Simulation summary

Within WC, PtSnO₄ (Cmmm) is found to have a unit cell volume of 137.6 Å³ and a number of formula units Z of 2.